Simulation summary

formula & space group & functional & result \\
\hline
Mn2Rh4GaAl & P4/mmm & r²SCAN & hull distance 0.0 meV/atom; crystal binding energy relative to isolated atoms 5.10 eV/atom; density of states at the Fermi level 0.47 per eV per atom; bare electronic specific heat coefficient γ 8.88 mJ/(mol K²); density ρ 9.42 g/cm^3 \\
Zn$_2$ScBa & P4/mmm & r²SCAN & hull distance 96 meV/atom; crystal binding energy relative to isolated atoms 2.47 eV/atom; density of states at the Fermi level 0.60 per eV per atom; bare electronic specific heat coefficient γ 5.68 mJ/(mol K²); density ρ 5.29 g/cm^3 \\
Pd8Al2Ge & C2/m & r²SCAN & hull distance 33 meV/atom; crystal binding energy relative to isolated atoms 4.58 eV/atom; density of states at the Fermi level 0.40 per eV per atom; bare electronic specific heat coefficient γ 10.2 mJ/(mol K²); density ρ 9.93 g/cm^3 \\
Sc4Ir2Cu3 & P-3m1 & r²SCAN & hull distance 94 meV/atom; crystal binding energy relative to isolated atoms 5.25 eV/atom; density of states at the Fermi level 0.50 per eV per atom; bare electronic specific heat coefficient γ 10.53 mJ/(mol K²); density ρ 8.51 g/cm^3; formation enthalpy with spin-orbit coupling -0.568 eV/atom \\
Cs2MnP2O7 & Pnma & r2SCAN+U & heat capacity at constant volume (50 K) 72 J/(mol K); heat capacity at constant volume (100 K) 120 J/(mol K); heat capacity at constant volume (200 K) 178 J/(mol K); heat capacity at constant volume (298 K) 212 J/(mol K); heat capacity at constant volume (600 K) 264 J/(mol K); heat capacity at constant volume (1000 K) 284 J/(mol K) \\
beta-LaS$_2$ & - & r²SCAN & vibrational entropy at 50 K 8.7 J/(mol K); vibrational entropy at 100 K 30.3 J/(mol K); vibrational entropy at 200 K 68.1 J/(mol K); vibrational entropy at 298 K 94.5 J/(mol K); vibrational entropy at 600 K 144.6 J/(mol K); vibrational entropy at 1000 K 182.4 J/(mol K) \\
PbOHI & Pnma & r²SCAN & vibrational entropy at 50 K 34.0 J/(mol K); vibrational entropy at 100 K 66.8 J/(mol K); vibrational entropy at 200 K 110.8 J/(mol K); vibrational entropy at 298 K 140.8 J/(mol K); vibrational entropy at 600 K 199.2 J/(mol K); vibrational entropy at 1000 K 244.8 J/(mol K) \\
AuCuSi & Fmmm & r²SCAN & hull distance 36 meV/atom; crystal binding energy relative to isolated atoms 4.00 eV/atom; density of states at the Fermi level 0.15 per eV per atom; bare electronic specific heat coefficient γ 1.02 mJ/(mol K²); density ρ 10.1 g/cm^3; formation enthalpy with spin-orbit coupling -0.012 eV/atom \\
In$_3$Cu$_2$Ti$_3$ & P$\bar{6}$2m & r²SCAN & hull distance 42 meV/atom; crystal binding energy relative to isolated atoms 3.82 eV/atom; density of states at the Fermi level 0.60 per eV per atom; bare electronic specific heat coefficient γ 11.20 mJ/(mol K²); density ρ 7.41 g/cm^3 \\
Zn$_3$CuSr$_3$ & C2/m & r²SCAN & hull distance 24 meV/atom; crystal binding energy relative to isolated atoms 2.12 eV/atom; density of states at the Fermi level 0.70 per eV per atom; bare electronic specific heat coefficient γ 11.55 mJ/(mol K²); density ρ 4.52 g/cm^3 \\
Si$_2$Te & Cmcm & r2SCAN+rVV10 & heat capacity at constant volume (50 K) 20.7 J/(mol K); heat capacity at constant volume (100 K) 35.7 J/(mol K); heat capacity at constant volume (200 K) 55.5 J/(mol K); heat capacity at constant volume (298 K) 64.2 J/(mol K); heat capacity at constant volume (600 K) 72.0 J/(mol K); heat capacity at constant volume (1000 K) 73.8 J/(mol K) \\
DyBi2O4Cl & P4/mmm & r²SCAN & vibrational entropy at 50 K 24.0 J/(mol K); vibrational entropy at 100 K 72.8 J/(mol K); vibrational entropy at 200 K 156.0 J/(mol K); vibrational entropy at 298 K 219.2 J/(mol K); vibrational entropy at 600 K 346.4 J/(mol K); vibrational entropy at 1000 K 445.6 J/(mol K) \\